Zr3Ru4Ga (space group R-3m) | DFT-r2SCAN | enthalpy of formation -0.7 eV/atom
Zn3ScLa2 (space group P63/mmc, #194) | DFT-r2SCAN | enthalpy of formation -0.3 eV/atom
Sr3AcRhO6 (space group R-3c) | DFT-r2SCAN | enthalpy of formation -2.7 eV/atom
Ir2Ag2O5 (space group C2/m, #12) | DFT-r2SCAN | enthalpy of formation -0.6 eV/atom